Simulation summary

Conduction-band electrons in N3Sr2Ta (space group No. 36) was studied in r²SCAN + SOC, where its 300 K Seebeck coefficient when doped to 1e+18 carriers per cubic centimeter equals -416 μV K⁻¹, its 300 K Seebeck coefficient when doped to 1e+19 carriers per cubic centimeter equals -224 μV K⁻¹, its 300 K Seebeck coefficient when doped to 1e+20 carriers per cubic centimeter equals -74 μV K⁻¹ and its 300 K Seebeck coefficient when doped to 1e+21 carriers per cubic centimeter equals -51 μV K⁻¹.
Within r²SCAN + SOC, conduction-band electrons in 1T-Te2Zr (remark: The undoped crystal's own electrons and holes change the coefficient by 10 μV/K or more up to 10²¹ per cm³ at 300 K, up to 10²¹ at 600 K and up to 10²¹ at 900 K, and the second set's often at heavier doping and lower temperature too. Those values hang on the overlap, and on giving electrons and holes the same relaxation time. r2SCAN can close a real gap. HSE06 gives these bands no gap) is found to have a 300 K Seebeck coefficient when doped to 1e+18 carriers per cubic centimeter of -16 μV K⁻¹, a 300 K Seebeck coefficient when doped to 1e+19 carriers per cubic centimeter of -16 μV K⁻¹, a 300 K Seebeck coefficient when doped to 1e+20 carriers per cubic centimeter of -18 μV K⁻¹ and a 300 K Seebeck coefficient when doped to 1e+21 carriers per cubic centimeter of -25 μV K⁻¹.